{"compound": "CaReO3", "space_group": "C2221", "method": "r2SCAN", "volume of the conventional unit cell [Å³]": 489.2, "number of atoms in the cell": 40}
{"compound": "BaPdGe", "space_group": "P213", "method": "r2SCAN", "volume of the conventional unit cell (Z = 4) [Å³]": 315.4}
{"compound": "Cs2SbBr6", "space_group": "Fm-3m", "method": "HSEsol", "volume of the conventional unit cell [Å³]": 1257, "number of atoms in the cell": 36, "volume per atom [Å³]": 34.91}
{"compound": "BeAlAsTe", "space_group": "P3m1", "method": "r2SCAN+rVV10", "volume of the conventional unit cell (4 atoms) [Å³]": 90.72, "volume per atom [Å³]": 22.68}